According to PBEsol, W₂Mo₂Mn₃ (P6/mmm, no. 191) has a magnetic moment per atom of 0.00 Bohr magnetons per atom.
At the r²SCAN+rVV10 level, V₃Mo₅ (Im3̄m, no. 229) shows an electronic DOS in a window of about ±0.2 eV centered on the Fermi energy of 0.518 states/eV per atom.
At the r²SCAN+SOC level, a neutral Hᵢ center in Sc₂IrPt (Cmmm, no. 65) (supercell size: 32 atoms) shows an electronic DOS in a window of about ±0.4 eV centered on the Fermi energy of 0.458 states/eV per atom.
According to r2SCAN, Mn₄Al₁₁ (P1̄, no. 2) has a resistivity × MFP, worst axis of 44.0 ×10⁻¹⁶ Ω m² and a spin polarization of the current of 2 %.
According to PET-MAD-S 1.6 (machine-learned potential), Ca₃SiO (Imma, no. 74) ((001) plane strained biaxially by +1%) has a lowest zone-center optical phonon frequency (negative if imaginary) of -32.34 cm⁻¹.
According to r²SCAN+rVV10, the Rh₂P (110)/CdZnTe₂ (100) [zincblende (110)] interface has a shortest distance across the interface of 2.62 Å and a dipole-induced potential shift at the interface of 0.38 eV.
At the r2SCAN level, Hf4MnCo3 (Pmmm) shows a N(EF) of 0.36 per eV per atom.
According to TASK, Sn₂GeSi (Fmm2, no. 42) ((100) plane strained biaxially by -0.5%) has an electronic DOS in a window of about ±0.2 eV centered on the Fermi energy of 0.019 states/eV per atom.
According to DD-RSH-CAM, O on Se's site in rock-salt MgSe (Fm-3m) has a (0/+2) CTL above the VBM of 0.26 eV and a (0/+2) CTL below the CBM of 2.83 eV.
At the r²SCAN+U level, azurite (Cu₃(CO₃)₂(OH)₂) shows a Curie-Weiss temperature θCW of -11 K. When it is measured, the Curie-Weiss temperature is -10 K (monoclinic).
At the r²SCAN+rVV10 with HSE06 band edges level, a V_Te center in Cu₃InTiTe₄ (P2₁/m, no. 11) (Wyckoff site 2e at 0.53, 0.25, 0.53, growth conditions giving the lowest defect formation energy) (remark: By its imaginary polar vibration the perfect crystal would distort at 0 K, and these numbers are for the undistorted form) shows an E_form at the VBM (q = +1) of 1.05 eV, an E_form at the VBM (q = 0) of 1.87 eV and an E_form at the VBM (q = -2) of 4.08 eV.
According to r2SCAN, Ti₃B₂ (P4/mbm, no. 127) has a magnetic moment per atom of 0.00 Bohr magnetons per atom.
According to HSEsol, TiPo3O8 (Ia-3) has a calculated bandgap energy of 4.22 eV.
At the HSE06 level, Ag2ScAlO4 (P2/m) shows a unit-cell edge length a of 5.302 Å, a lattice parameter b of 3.053 Å, a c-axis length of 6.389 Å, a crystallographic density Dx of 5.886 g/cm^3, a mean distance to the closest neighbouring atom of 1.990 Å and a β (conventional cell) of 106.4 deg.
According to r2SCAN, IrP2 (P21/c) has a ratio of bulk to shear moduli (K/G) of 1.45, a longitudinal speed of sound of 6.59 km s⁻¹, a S-wave velocity VS of 3.95 km s⁻¹, an average sound velocity of 4.37 km s⁻¹, a Debye temperature θD of 525 K and a minimum phonon thermal conductivity of 1.3 W m⁻¹ K⁻¹.
According to r2SCAN, Mg₆ZnBi (Amm2, no. 38) has a reflectivity at 450 nm of 82 %, a reflectivity at 550 nm of 82 %, a reflectivity at 633 nm of 81 % and a reflectivity at 650 nm of 81 %.
According to r2SCAN, Pt₅GaSb (P4/mmm, no. 123) has a shear modulus of 69.6 GPa, a modulus of elasticity in tension of 187 GPa, a Poisson coefficient of 0.35, a crystallographic density Dx of 16.5 g/cm^3, a bulk modulus under hydrostatic loading of 203 GPa and an elastic anisotropy (universal index) of 0.43.
At the r2SCAN level, hafnium carbodiimide (Hf(CN₂)₂) (Pbcn, no. 60) shows a lattice thermal conductivity along the a axis at 300 K from the Boltzmann transport equation with r2SCAN of 2.76 W m⁻¹ K⁻¹, a lattice thermal conductivity along the b axis at 300 K (BTE, r2SCAN) of 1.44 W m⁻¹ K⁻¹, a κph ∥ c (300 K, BTE, r2SCAN) of 1.58 W m⁻¹ K⁻¹, a Λ at κ_cum/κL = 0.5 (r2SCAN phonon BTE, 300 K) of 14.7 nm, a Tr(κL)/3 of the isotopically pure material at 300 K (BTE, r2SCAN functional) of 1.93 W m⁻¹ K⁻¹ and a proportion of heat-carrying phonon scattering due to four-phonon interactions in an r2SCAN BTE calculation at 300 K of 36.9 %.
According to r2SCAN, LiTi2Ir3 (P4/mmm) has a crystallographic density Dx of 13.47 g/cm^3, a mean distance to the closest neighbouring atom of 2.601 Å, a unit-cell edge length a of 3.082 Å, a c-axis length of 8.821 Å and an average distance from the Li site to its 12 nearest neighbors of 2.711 Å.
At the PET-MAD-S 1.6 (machine-learned potential) level, ZrSi₂O₆ (P3̄1m, no. 162) shows an incompressibility of 252 GPa.
At the r2SCAN level, Zn₂STe (P3m1, no. 156) ((112̄0) plane strained biaxially by +1.2%) (remark: without LO-TO splitting) shows a highest Γ-point phonon frequency of 321 cm⁻¹.
At the r2SCAN level, Cu₂MgAlS₄ (I4̄2m, no. 121) shows a volume per atom of 19.3 Å³/atom.
According to r2SCAN, tungsten diboride (WB₂) (R3̄m, no. 166) has an elastic modulus c11 of 580 GPa, an elastic modulus c12 of 176 GPa, an elastic modulus c13 of 122 GPa, an elastic modulus c33 of 943 GPa, an elastic modulus c44 of 298 GPa and an elastic modulus c14 of 60.1 GPa.
According to r2SCAN, Sr₅InAl₂ (I4/mcm, no. 140) has an electric field gradient (EFG) Vzz at aluminum nuclei of -2.65 ×10²¹ V/m², a ηQ(Al) of 0.01, an absolute value of the nuclear quadrupole coupling constant of aluminum of 9.40 MHz and a highest ν_NQR(Al) of 2.82 MHz.
According to r2SCAN, AgVWO6 (P-31c) has a calculated smallest same-k valence-to-conduction gap with SOC of 0.82 eV.
According to DD-RSH-CAM, a V_Mg center in MgScGaO₄ (Imma, no. 74) has a (0/+2) CTL above the VBM of 1.64 eV, a (0/+2) CTL below the CBM of 4.79 eV, a (−1/0) CTL above the VBM of 2.32 eV, a (−1/0) CTL below the CBM of 4.10 eV, a (−2/−1) CTL above the VBM of 2.91 eV and a (−2/−1) CTL below the CBM of 3.51 eV.
According to r²SCAN+rVV10, amorphous Si₀.₈₈Zr₀.₁₂O₀.₈₈N₀.₇₅ (remark: a learned potential made the glass; this method failed its lab check; its conductivities tend to be low) has a thermal conductivity (Allen-Feldman, 300 K) of 1.04 W m⁻¹ K⁻¹ and a thermal diffusivity at 300 K of 0.514 mm²/s.
According to r2SCAN, TiVW (P4/nmm, no. 129) has an absorptive part of the interband relative permittivity at 3 eV of 18 and an absorptive part of the interband relative permittivity at 5 eV of 16.
According to r2SCAN, Fe₇Sn₈ (P2/m, no. 10) has a volume per atom of 18.4 Å³/atom.
At the r²SCAN+rVV10 level, CaLa₂Te₃ (P3̄m1, no. 164) shows an electric field gradient (EFG) Vzz at calcium nuclei of 0.13 ×10²¹ V/m², a ηQ(Ca) of 0.00, an absolute value of the nuclear quadrupole coupling constant of calcium of 0.133 MHz, a highest ν_NQR(Ca) of 0.028 MHz, an electric field gradient (EFG) Vzz at lanthanum nuclei of -0.30 ×10²¹ V/m² and a ηQ(La) of 0.00.
At the an optimally tuned hybrid with spin-orbit coupling level, γ-copper iodide (F4̄3m, no. 216) (based on the r²SCAN-rVV10 crystal structure) shows a calculated smallest valence-to-conduction band separation at the same k-point of 2.99 eV. When it is measured, the band gap is 2.95 eV (sphalerite, 298 K, direct).
According to r2SCAN, the (010) surface of Co5Ga (C2/m) (ending in half a plane of CoGa over 2 Co) has a vacuum work function of 4.63 eV.